Computed values

DFT (PBEsol) gives Sc$_3$TlKTe$_6$ (C2) a conventional cell volume of 708.2 Å³ and a number of atoms in the cell of 22.
DFT (r2SCAN) predicts that Li2PtGa2 (R-3m) has a volume of the conventional unit cell (hexagonal axes) of 210.9 Å³ and a number of atoms in the cell of 15.
PET-OMat-S (machine-learned potential) gives Ta$_2$ZrSi$_6$ (C222) a unit-cell volume (Z = 2) of 275.5 Å³.
r2SCAN+rVV10 predicts that SnWS3Se (P3m1) has a cell volume V of 127.5 Å³, a number of formula units Z of 1 and a volume per atom of 21.25 Å³.
PET-OMat-S (machine-learned potential) gives ScLuLi$_4$K$_2$Sb$_4$ (C2/m) a unit-cell volume (24 atoms) of 637.3 Å³.
DFT (PBE) predicts that defect chalcopyrite In$_2$HgTe$_4$ (I-4) has a conventional cell volume (Z = 2) of 521.5 Å³ and a volume per atom of 37.25 Å³.
MACE-MPA-0 (machine-learned potential) gives InSn$_3$N (Pm-3m) a cell volume V of 120.1 Å³ and a number of formula units Z of 1.
DFT (PBE) predicts that AlAgSi$_2$S$_6$ (I-42d) has a volume of the conventional unit cell of 910.0 Å³, a number of atoms in the cell of 40 and a volume per atom of 22.75 Å³.